First-principles data

formula; symmetry; theory; superconducting temperature by anisotropic Eliashberg theory in r2SCAN [K]
LiAuSn; P6₃/mmc, hexagonal; anisotropic Eliashberg theory in r2SCAN; 1.7
PbThSe; P4/nmm, tetragonal; anisotropic Eliashberg theory in r2SCAN; 0.0
Zr₄Ni₃CuPb₄; P-43m, cubic; anisotropic Eliashberg theory in r2SCAN; 0.0
antiperovskite Ti₃InC; Pm-3m, cubic; anisotropic Eliashberg theory in r2SCAN; 0.0
Li3In; Fm-3m; anisotropic Eliashberg theory in r2SCAN; 1.3
NbBeGa₂; I4/mmm, tetragonal; anisotropic Eliashberg theory in r2SCAN; 0.1
Ba₄HgGa; P4/mmm, tetragonal; anisotropic Eliashberg theory in r2SCAN; 0.1
Zr₂Al₃; Fdd2, orthorhombic; anisotropic Eliashberg theory in r2SCAN; 0.0
ZrTcSb; I4/mmm, tetragonal; anisotropic Eliashberg theory in r2SCAN; 4.0
Ba₂AgO₂Cl₂; I4/mmm, tetragonal; anisotropic Eliashberg theory in r2SCAN; 0.0